Simulation summary

Calculations on the Y-Ir-In compound Y5Ir4In (P4/mmm) with r²SCAN yield an electrons per atom (filled shells, In 5p) of 2.3 and a band centre from the Fermi level (filled shells, In 5p) of -2.01 eV. Calculations on Al4NP3 (Amm2) (under 12 GPa) with r²SCAN yield a lowest optical phonon at the zone centre (negative if imaginary) of 83.46 cm⁻¹. With r²SCAN, we obtain for BaSi7P10 (P1) (600 K) a median free path (heat carriers) of 31 nm, a median speed (heat carriers) of 3.1 km/s and a median lifetime (heat carriers) of 9.1 ps. Calculations on the (111) surface plane of C15 W2Hf with r²SCAN yield a work function of 3.08 eV.